First-principles data

| Formula | Symmetry | Case | Functional | Remark | Result |
|---|---|---|---|---|---|
| CaCuN | P42/mmc | interstitial N | r2SCAN with HSE06 band edges | further charges may be stable | unpaired electrons (charge 0) 1; unpaired electrons (charge -1) 0.00 |
| orthorhombic HfBa3F10 | Cmcm, no. 63 | point defect Ba_i | r2SCAN with HSE06 band edges | further charges may be stable | unpaired electrons (charge +2) 0.00; unpaired electrons (charge +1) 1; unpaired electrons (charge 0) 0.00 |
| cubic NbAg3S4 | P-43m, no. 215 | point defect H_i | r2SCAN+rVV10 with HSE06 band edges | - | unpaired electrons (charge +1) 0.00; unpaired electrons (charge 0) 1; unpaired electrons (charge -1) 0.00 |
| orthorhombic Hg2MgSe3 | Imm2, no. 44 | point defect Se_Hg | r2SCAN+rVV10 with HSE06 band edges | further charges may be stable | unpaired electrons (charge +2) 0.00; unpaired electrons (charge +1) 1; unpaired electrons (charge 0) 0.00 |
| wurtz-kesterite ZnAg2SiS4 | - | point defect V_Si | r2SCAN with HSE06 band edges | further charges may be stable | unpaired electrons (charge +2) 0.00; unpaired electrons (charge +1) 1; unpaired electrons (charge 0) 0.00; unpaired electrons (charge -1) 1; unpaired electrons (charge -2) 0.00; unpaired electrons (charge -4) 0.00 |
| Sc11Nb3O24 | P1 | Nb on Sc's site, site 1a at 0.18 0.36 0.88 | r2SCAN with HSE06 band edges | further charges may be stable | unpaired electrons (charge +2) 0.00; unpaired electrons (charge +1) 1 |
| orthorhombic BaTeS3 | Pnma, no. 62 | point defect Sb_Te | r2SCAN+rVV10 with HSE06 band edges | - | unpaired electrons (charge +1) 0.00; unpaired electrons (charge 0) 1; unpaired electrons (charge -1) 0.00 |
| monoclinic CdAg2SiTe2Se2 | C2, no. 5 | point defect Al_Si | r2SCAN+rVV10 with HSE06 band edges | - | unpaired electrons (charge 0) 1; unpaired electrons (charge -1) 0.00 |
| monoclinic V2O11Se2 | C2/c, no. 15 | point defect C_O, site 8f at 0.24 0.15 0.28 | r2SCAN with HSE06 band edges | further charges may be stable | unpaired electrons (charge +4) 0.00; unpaired electrons (charge +2) 0.00; unpaired electrons (charge +1) 1 |
| tetragonal Bi2Sr4O | I4/mmm, no. 139 | point defect V_Bi | r2SCAN+rVV10 with HSE06 band edges | By its imaginary polar vibration the perfect crystal would distort at 0 K, and these numbers are for the undistorted form | unpaired electrons (charge +2) 1; unpaired electrons (charge +1) 0.00 |
| Sr2CaBN3 | P4/mmm | N vacancy, site 1a at 0 0 0 | r2SCAN with HSE06 band edges | further charges may be stable | unpaired electrons (charge +3) 0.00; unpaired electrons (charge +2) 1; unpaired electrons (charge +1) 0.00 |
| K2NiF4-type HfSr2O4 | - | point defect Al_Hf | r2SCAN with HSE06 band edges | further charges may be stable; The perfect crystal gains by a distortion that a defect or a carrier set off in another calculation, so it is probably unstable at 0 K, and these numbers are for the undistorted form | unpaired electrons (charge 0) 1; unpaired electrons (charge -1) 0.00 |
| baddeleyite TiO2 | - | point defect V_Ti | r2SCAN with HSE06 band edges | further charges may be stable | unpaired electrons (charge +2) 0.00; unpaired electrons (charge +1) 1; unpaired electrons (charge 0) 0.00; unpaired electrons (charge -4) 0.00 |
| trigonal AlScTeO6 | P-31c, no. 163 | point defect Mg_Al | r2SCAN with HSE06 band edges | further charges may be stable | unpaired electrons (charge 0) 1; unpaired electrons (charge -1) 0.00 |
| monoclinic Y2O3 | C2/m | interstitial O | r2SCAN with HSE06 band edges | further charges may be stable | unpaired electrons (charge +1) 1; unpaired electrons (charge 0) 0.00; unpaired electrons (charge -2) 0.00 |
| monoclinic Nb3CuO8 | P21/c, no. 14 | point defect Cu_i | r2SCAN with HSE06 band edges | further charges may be stable | unpaired electrons (charge +1) 0.00; unpaired electrons (charge 0) 1 |